Calculated properties

crystal	symmetry	method	result	experiment
Nb2Se3	P21/m	r2SCAN+rVV10	net magnetic moment 0.00 μB per atom	-
SrCdSi	P6₃/mmc, no. 194	r²SCAN	density 4.76 g/cm³; energy above competing phases -37 meV/atom; cohesive energy 2.95 eV/atom; states at Fermi level 0.07 per eV per atom	-
Heusler Fe₂CrSi	-	r²SCAN	computed band gap 0.32 eV	-
Mn₃CrTe₄	P6₃/mmc, no. 194	r2SCAN+rVV10	density 6.35 g/cm³; cohesive energy 3.50 eV/atom; states at Fermi level 0.17 per eV per atom	-
KVO₃	Pbcm, no. 57	derived from G0W0@HSE06	widening of HSE06's gap by G0W0 1.24 eV	-
Li₂PbGeS₄	I4̄2m, no. 121	HSE	computed least direct gap 3.09 eV	-
rock-salt ScSe	Fm-3m	r²SCAN	density of states within about 0.2 eV of the Fermi level 0.606 states/eV per atom; mean Fermi velocity 6.616 10⁵ m/s	-
rock-salt LiCl	Fm3̄m, no. 225	GW (G0W0@LDA)	computed band gap 9.20 eV	band gap 9.4 eV (rock salt, mostly low-temperature values)